CuGeSiP₃ (Cm), calculated at 600 K by DFT (r2SCAN) → median mean free path of heat-carrying phonons 150 nm, median group velocity of heat-carrying phonons 3.4 km s⁻¹, median phonon lifetime (heat-carrying modes) 38 ps